Simulation summary

At the HSE level, TiInBr6 (R-3, No. 148) (remark: doubtful: it includes the strain energy of another functional's geometry) shows an E_form of -1.09 eV/atom.

At the DFT-LDA level, Hf3Se4Te2 (C2/m, No. 12) (remark: doubtful: it includes the strain energy of another functional's geometry) shows an E_form of -1.13 eV/atom.

At the r2SCAN+rVV10 level, BaSrIn2Cl6 (R3, No. 146) shows an E_form of -2.09 eV/atom.

At the AM05 level, RePt5 (P-62m, No. 189) (remark: doubtful: it includes the strain energy of another functional's geometry) shows an E_form of -0.01 eV/atom.

According to r²SCAN, TiSi2O6 (Pbcn) has an E_form of -3.09 eV/atom.

According to r²SCAN, CaAuZn4 (Cmcm, No. 63) has an E_form of -0.27 eV/atom.

At the r2SCAN+rVV10 level, ZnCoS2 (Pmc21, No. 26) shows an E_form of -0.71 eV/atom.

According to GGA-PBEsol, HgCu2SbS4 (I-42m, No. 121) has an E_form of -0.19 eV/atom.